[PBE] Mn3Se2 (P4mm) (remark: another spin order may be lower): total spin moment = 9.03 μB per formula unit
[PBE+U] Ag4Mn3NiO8 (C2/m) (remark: another spin order may be lower): total spin moment = 13.01 μB per formula unit
[r²SCAN] ScMnCo2Si2 (Pmn21): total spin moment = 4.09 μB per formula unit
[SOGGA] GdBi (Fm-3m) (remark: other calculations of this phase find no net moment): total spin moment = 6.98 μB per formula unit
[LDA+U] MnGeSe3 (Cmcm) (remark: another spin order may be lower): total spin moment = 3.96 μB per formula unit
[r²SCAN] Mg2NbN3 (P21/c): total spin moment = 0.00 μB per formula unit
[r2SCANh] Zn15Sn16GeAs8P24 (P1): total spin moment = 0.00 μB per formula unit
[r2SCAN+rVV10] cubic boron arsenide (F-43m): total spin moment = 0.00 μB per formula unit
[r²SCAN] Zr2FeB3 (P63/mmc) (remark: the magnetic order is undecided): total spin moment = 1.6 μB per formula unit
[r²SCAN] Cu3Au-type PaIr3: total spin moment = 0.00 μB per formula unit
[r²SCAN] Sc5Mg4Zr (P4/mmm): total spin moment = 0.00 μB per formula unit
[PBEsol] lithium metagermanate (Li2GeO3) (Cmc21): total spin moment = 0.00 μB per formula unit
[WC] CoPt4Pd (P4/mmm): total spin moment = 2.94 μB per formula unit
[RPBE] GdN (Fm-3m): total spin moment = 7.0 μB per formula unit
[r2SCAN+rVV10] NaVSi2O6 pyroxene: total spin moment = 0.00 μB per formula unit
[r²SCAN] MgMn6Sn6 (P6/mmm): total spin moment = 0.00 μB per formula unit
[r²SCAN] Al12Si (Im-3): total spin moment = 0.00 μB per formula unit
[r²SCAN] ScCuZn (Amm2): total spin moment = 0.00 μB per formula unit
[r²SCAN] cubic cesium sodium iron chloride (remark: other calculations of this phase find no net moment): total spin moment = 5.0 μB per formula unit
[r2SCAN+U] MnFe3O5 (Cmcm) (remark: the magnetic order is undecided): total spin moment = 0.00 μB per formula unit
[rMS-RPBEl] iron palladium (FePd) (R-3m): total spin moment = 3.36 μB per formula unit
[r²SCAN] BiMn2O5 (Pbam) (remark: in its own antiferromagnetic order): total spin moment = 0.00 μB per formula unit
[r2SCAN+U] Ni(OH)2 (Cm): total spin moment = 0.00 μB per formula unit
[r2SCAN+rVV10] rock-salt lutetium bismuthide (Fm-3m): total spin moment = 0.00 μB per formula unit
[PBEsol] PtAg (P-6m2): total spin moment = 0.00 μB per formula unit
[r2SCAN+U] MnP4O11 (P-1) (remark: the magnetic order is undecided): total spin moment = 0.00 μB per formula unit
[optB86b-vdW] Hf3V2CN4 (P3m1) (remark: another spin order may be lower): total spin moment = 0.97 μB per formula unit
[r2SCAN+U] Ni3Nb(PO4)4 (Pm): total spin moment = 5.00 μB per formula unit
[r²SCAN] CaPoO3 (R-3): total spin moment = 0.00 μB per formula unit
[r²SCAN] Ag2NiO2 (C2/m) (remark: the magnetic order is undecided): total spin moment = 0.94 μB per formula unit
[r²SCAN] ZnNi(CN)2 (R3m) (remark: the magnetic order is undecided): total spin moment = 1.0 μB per formula unit
[rMS-RPBEl] La3CrAl3Ge2 (P-62m) (remark: other calculations of this phase find no net moment): total spin moment = 2.88 μB per formula unit